Computed values

rigid-ion Morse (force field) run on Sn3GeO8 (P2) finished: unit-cell volume (12 atoms) = 134.2 Å³
DFT (PBEsol) run on PbCdSe2 (R-3m) finished: unit cell volume (hexagonal axes) = 303.0 Å³, number of formula units Z = 3, volume per atom = 25.25 Å³
DFT (PBEsol) run on PdCa2O4 (No. 65) finished: unit cell volume = 197.9 Å³, number of formula units Z = 2
DFT (r2SCAN) run on Sn2Ni2ScLa (No. 164) finished: unit cell volume = 125.6 Å³, number of formula units Z = 1, volume per atom = 20.94 Å³